{"formula": "RbTmS2", "sg": "R-3m", "xc": "r²SCAN+rVV10", "remark": "4f levels left out", "hydrostatic pressure coefficient of the energy gap [meV/GPa]": -46.5, "theoretical band gap volume deformation potential [eV]": 2.39, "bulk modulus under hydrostatic loading [GPa]": 51.4}
{"formula": "SiTe2", "sg": "I-42d", "xc": "r²SCAN+rVV10", "hydrostatic pressure coefficient of the energy gap [meV/GPa]": -189, "theoretical band gap volume deformation potential [eV]": 3.77, "bulk modulus under hydrostatic loading [GPa]": 20.0}
{"formula": "TiMnS4", "sg": "P2/m, #10", "xc": "r²SCAN+rVV10", "hydrostatic pressure coefficient of the energy gap [meV/GPa]": -31.5, "theoretical band gap volume deformation potential [eV]": 0.94, "theoretical aV (lowest direct gap) [eV]": 1.31, "d ln μ/d ln V of the magnetic moment μ": 0.27, "bulk modulus under hydrostatic loading [GPa]": 29.9}
{"formula": "La3CoO6", "sg": "Cmc21", "xc": "r²SCAN+U", "hydrostatic pressure coefficient of the energy gap [meV/GPa]": -11.8, "theoretical band gap volume deformation potential [eV]": 1.37, "theoretical aV (lowest direct gap) [eV]": 1.40, "d ln μ/d ln V of the magnetic moment μ": 0.03, "bulk modulus under hydrostatic loading [GPa]": 115}